Calculations on Hf2Zn2In (P4/mbm) with r²SCAN yield a reflectance at 450 nm of 48 %, a reflectance at 550 nm of 50 %, a reflectance at 633 nm of 55 % and a reflectance at 650 nm of 55 %.